Q: What does r2SCAN+rVV10 give for BeTlKI4 [P21/m, No. 11]?
A: The energy above hull is 3 meV/atom, the cohesive energy is 2.83 eV/atom, the density is 4.87 g/cm³ and the formation energy with spin-orbit coupling is -0.940 eV/atom.

Q: What does DFT-r2SCAN give for NpPdBaO6 [P-31c, No. 163]?
A: The energy above hull is 64 meV/atom, the cohesive energy is 5.34 eV/atom, the density is 6.55 g/cm³ and the formation energy with spin-orbit coupling is -2.313 eV/atom.